{"formula": "Y3Ni2Cu4", "sg": "C2/m", "xc": "r2SCAN meta-GGA", "energy above hull [meV/atom]": 26, "cohesive energy [eV/atom]": 4.40, "states at Fermi level [per eV per atom]": 0.69, "unenhanced Sommerfeld coefficient [mJ/(mol K²)]": 14.67, "density [g/cm³]": 6.63}
{"formula": "monoclinic PdP2", "sg": "C2/c", "xc": "r2SCAN meta-GGA", "isochoric heat capacity (50 K) [J/(mol K)]": 10.5, "isochoric heat capacity (100 K) [J/(mol K)]": 28.5, "isochoric heat capacity (200 K) [J/(mol K)]": 52.8, "isochoric heat capacity (298 K) [J/(mol K)]": 63.0, "isochoric heat capacity (600 K) [J/(mol K)]": 71.4, "isochoric heat capacity (1000 K) [J/(mol K)]": 73.5}
{"formula": "Nb2Mn3Ga", "sg": "C2", "xc": "r2SCAN meta-GGA", "energy above hull [meV/atom]": 15, "cohesive energy [eV/atom]": 4.41, "states at Fermi level [per eV per atom]": 0.76, "unenhanced Sommerfeld coefficient [mJ/(mol K²)]": 10.80, "density [g/cm³]": 7.80}
{"formula": "monoclinic V3Nb2As2", "sg": "C2/m", "xc": "r2SCAN meta-GGA", "energy above hull [meV/atom]": 85, "cohesive energy [eV/atom]": 5.15, "states at Fermi level [per eV per atom]": 0.59, "unenhanced Sommerfeld coefficient [mJ/(mol K²)]": 9.66, "density [g/cm³]": 7.61}
{"formula": "tetragonal PdLaSi", "sg": "I41md", "xc": "r2SCAN meta-GGA", "energy above hull [meV/atom]": 0.0, "cohesive energy [eV/atom]": 5.22, "states at Fermi level [per eV per atom]": 0.57, "unenhanced Sommerfeld coefficient [mJ/(mol K²)]": 4.05, "density [g/cm³]": 6.75}
{"formula": "orthorhombic AlAg3Mg2", "sg": "Cmcm", "xc": "r2SCAN meta-GGA", "energy above hull [meV/atom]": 76, "cohesive energy [eV/atom]": 2.71, "states at Fermi level [per eV per atom]": 0.27, "unenhanced Sommerfeld coefficient [mJ/(mol K²)]": 3.84, "density [g/cm³]": 6.26}
{"formula": "HfZr2TiN2", "sg": "Amm2", "xc": "PBEsol+DMFT", "electronic heat capacity coefficient γ [mJ/(mol K²)]": 7.830}
{"formula": "orthorhombic Zn3Ag3Pd2CoSc3", "sg": "Imm2", "xc": "PBEsol+DMFT", "electronic heat capacity coefficient γ [mJ/(mol K²)]": 27.08}
{"formula": "rhombohedral Nb7TaLi8O24", "sg": "R3", "xc": "r2SCAN meta-GGA", "volume at 300 K [Å³/atom]": 10.74, "density at 300 K [g/cm³]": 4.91, "static bulk modulus [GPa]": 118, "bulk modulus at 0 K [GPa]": 112, "bulk modulus at 300 K [GPa]": 109, "heat capacity at constant pressure at 300 K [J/(mol K)]": 772}
{"formula": "monoclinic MoTi3C3N", "sg": "Cm", "xc": "PBEsol+DMFT", "electronic heat capacity coefficient γ [mJ/(mol K²)]": 7.664}
{"formula": "cubic In2Au", "sg": "Fm-3m", "xc": "r2SCAN meta-GGA", "vibrational entropy (50 K) [J/(mol K)]": 27.6, "vibrational entropy (100 K) [J/(mol K)]": 65.1, "vibrational entropy (200 K) [J/(mol K)]": 112.2, "vibrational entropy (298 K) [J/(mol K)]": 141.3, "vibrational entropy (600 K) [J/(mol K)]": 193.2, "vibrational entropy (1000 K) [J/(mol K)]": 231.3}
{"formula": "tetragonal Ru2TaTi3", "sg": "P4/mmm", "xc": "r2SCAN meta-GGA", "energy above hull [meV/atom]": 28, "cohesive energy [eV/atom]": 6.31, "states at Fermi level [per eV per atom]": 0.68, "unenhanced Sommerfeld coefficient [mJ/(mol K²)]": 9.66, "density [g/cm³]": 9.46, "formation energy with spin-orbit coupling [eV/atom]": -0.550}